Simulation summary

DFT (r2SCAN) gives ScHf2Zr in Imm2, no. 44 a mean atomic volume of 23.0 Å3/atom.
DFT-PBEsol gives Cs2Sb2Al2O7(10-11) surface in P-3m1, no. 164 (8.7 Å film) a conduction band minimum below the vacuum level of 2.83 eV.
v2-sregTM predicts that Co2RhNi3Zn6 in Immm, no. 71 has a calculated band gap Eg of 0.00 eV.
rev-vdW-DF2 predicts that Bi3SbAs4Se4 in Cm has a mean atomic volume of 27.6 Å3/atom.